{"compound": "Nb2Ir3Co3", "space_group": "P-6m2", "system": "in the unit cell of Mo2Ir3Co3", "method": "PBEsol+DMFT", "electronic heat capacity coefficient γ [mJ/(mol K²)]": 19.136}
{"compound": "L12 TiCo3", "space_group": "Pm-3m", "system": "uniaxially strained by +0.8% along [111]", "method": "PBEsol+DMFT", "electronic heat capacity coefficient γ [mJ/(mol K²)]": 23.152}